Computed values

PET-MAD-S 1.6 (machine-learned potential) predicts that YCaKF6 in P-6 has a formation energy from the elements of -4.12 eV atom⁻¹. r2SCAN+rVV10 gives Rb3UPu2S6 in C2/m a formation energy from the elements of -1.90 eV atom⁻¹. r2SCAN+rVV10 predicts that trifluorosulfonium tetrafluoroborate in Pnma has a formation energy from the elements of -2.39 eV atom⁻¹. Measurements on (SF3)(BF4) (phase not stated) find a formation enthalpy of -2025 kJ/mol (298 K). r2SCAN meta-GGA gives Zn5AgY6 in Cmmm a formation energy from the elements of -0.38 eV atom⁻¹. r2SCAN meta-GGA gives InNi2Co11 in P4/nmm a formation energy from the elements of 0.03 eV atom⁻¹. r2SCAN meta-GGA gives NaTcO(AsO4) in C2/c a formation energy from the elements of -1.67 eV atom⁻¹. r2SCAN meta-GGA gives CaAg3 in Pmmn a formation energy from the elements of -0.19 eV atom⁻¹. HSE06 hybrid DFT predicts that BaSr2In3 in P4/mmm (remark: doubtful: it includes the strain energy of another functional's geometry) has a formation energy from the elements of -0.45 eV atom⁻¹. r2SCAN meta-GGA gives TiFe2Si in Fm-3m a formation energy from the elements of -0.53 eV atom⁻¹. r2SCAN meta-GGA gives WTh3N6 in Cmc2_1 a formation energy from the elements of -1.67 eV atom⁻¹. DFT (PBEsol) predicts that BaCsSb in P4/nmm has a formation energy from the elements of -0.77 eV atom⁻¹. r2SCAN meta-GGA gives AlGaIr2Ca2 in Ibam a formation energy from the elements of -0.68 eV atom⁻¹.